Calculated properties

CuSbTeSe (Pnma), temperature: 600, bands: hse06, carriers: holes, doping: 19 | strained cells' levels (r2SCAN, without spin-orbit coupling) | hole deformation potential Ξh: 1.1 eV